Simulation summary

According to r2SCAN, TaNbMo2B4 (Amm2) has a Drude plasma energy ħΩ_p of 5.86 eV, a root-mean-square Fermi velocity of 6.06 ×10⁵ m/s, a ρλ of 9.51 ×10⁻¹⁶ Ω m², a ħω_p,min of 5.18 eV, a maximum plasma energy ħω_p of 6.21 eV and a ρλ along the most favorable axis of 8.26 ×10⁻¹⁶ Ω m².

According to r2SCAN, Ba2VH6 (Fm-3m) has a modulus of the vanadium nuclear quadrupole coupling e²Qq/h of 0.037 MHz, a frequency of the uppermost V NQR line of 0.008 MHz, a main component V_zz of the EFG tensor at H of 0.42 ×10²¹ V/m², a (V_xx − V_yy)/V_zz at the H site of 0.00, a modulus of the hydrogen nuclear quadrupole coupling e²Qq/h of 0.029 MHz and a frequency of the uppermost H NQR line of 0.022 MHz.

At the r2SCAN+D4 level, S (Pnnm) shows a ΔH_f of 0.01 eV atom⁻¹. Experiment gives S (monoclinic, P21/c) a formation enthalpy of 0.297 kJ/mol (298 K, relative to orthorhombic sulfur).

At the PBEsol level, MgHfSiO₅ (No. 9) (at 8 GPa) shows a frequency of the lowest Γ-point optical mode (negative values denote imaginary frequencies) of 43.79 cm^-1, a relative permittivity ε_r (electronic contribution, averaged over directions) of 3.481 and an orientationally averaged refractive index in the long-wavelength limit of 1.866.

At the r2SCAN level, BiMg₂SbO₆ (No. 146) shows an electron Fröhlich parameter α_e of 2.22, a conduction-band polaron binding energy of 148 meV, a polaron-renormalized electron effective mass of 1.2 m₀, a hole polaron coupling constant (Froehlich alpha) of 4.37, a hole-polaron binding energy E_b of 304 meV and an average LO phonon energy of 65 meV.

According to HSE06 + SOC, electrons in Li2Nb4O11 (C2/m) has a thermoelectric power (TEP) at room temperature with doping of 1e+18 per cubic centimetre of -602 μV/K, a thermoelectric power (TEP) at room temperature with doping of 1e+19 per cubic centimetre of -404 μV/K, a thermoelectric power (TEP) at room temperature with doping of 1e+20 per cubic centimetre of -206 μV/K and a thermoelectric power (TEP) at room temperature with doping of 1e+21 per cubic centimetre of -42 μV/K.

At the r2SCAN level, TaCoRhIr (No. 47) shows a ΔH_f of -0.51 eV atom⁻¹.

According to r2SCAN, CeAuZn (No. 62) has a compression modulus of 73 GPa.

At the r2SCAN+U level, SrCu₂(TeO₃)₂Cl₂ (No. 4) shows a mean net atomic charge of Sr from Bader analysis of 1.69 e, a mean net atomic charge of Cu from Bader analysis of 1.20 e, a mean net atomic charge of Te from Bader analysis of 2.35 e, a mean net atomic charge of Cl from Bader analysis of -0.72 e and a mean net atomic charge of O from Bader analysis of -1.22 e.

According to r2SCAN, Nb₂CAs MAX phase has a 298 K rms displacement ⟨u_c²⟩^(1/2) of niobium atoms of 0.052 Å, a Nb RMS displacement ⊥ c at 298 K of 0.056 Å, a 298 K rms displacement ⟨u_c²⟩^(1/2) of carbon atoms of 0.067 Å, a C RMS displacement ⊥ c at 298 K of 0.064 Å, a 298 K rms displacement ⟨u_c²⟩^(1/2) of arsenic atoms of 0.053 Å and an As RMS displacement ⊥ c at 298 K of 0.059 Å.

At the r2SCAN+rVV10 level, C₄H₂₂Cl₃NdO₁₀ (No. 2) (remark: 4f levels left out) shows a pressure derivative of the band gap of 83.1 meV/GPa, a theoretical ∂E_g/∂(ln V) of -2.24 eV, a theoretical logarithmic volume derivative of the minimum direct bandgap of -2.54 eV and a bulk modulus of elasticity of 27.0 GPa.

According to r2SCAN, Y₂NiZn₂ (No. 12) (remark: metallic, and in good metals electrons carry most of the heat) has a bulk modulus divided by modulus of rigidity of 4.20, a longitudinal sound velocity of 4.03 km s⁻¹, a shear sound velocity of 1.71 km s⁻¹, a mean sound velocity v_m of 1.94 km s⁻¹, a T_D of 212 K and a minimum lattice thermal conductivity κ_min of 0.56 W/mK.

At the r2SCAN level, TiRhPdZn (No. 119) shows a modulus of the zinc nuclear quadrupole coupling e²Qq/h of 4.15 MHz and a frequency of the uppermost Zn NQR line of 1.24 MHz.

At the r2SCAN level, Sc3NiPd2 (P-3m1) shows an imaginary part of the interband dielectric function at 3 eV of 6.6 and an imaginary part of the interband dielectric function at 5 eV of 12.

According to HSEsol, the (001) surface of ScPtIn₂ (No. 63) (7.6 Å film) (remark: doubtful: it includes the strain energy of another functional's geometry) has a surface formation energy of 1.49 J/m^2.

At the r2SCAN level, ZrBe5 (P6/mmm) shows a Drude plasma energy ħΩ_p of 3.58 eV, a root-mean-square Fermi velocity of 4.27 ×10⁵ m/s, a ρλ of 19.6 ×10⁻¹⁶ Ω m², a ħω_p,min of 3.50 eV, a maximum plasma energy ħω_p of 3.62 eV and a ρλ along the most favorable axis of 19.0 ×10⁻¹⁶ Ω m².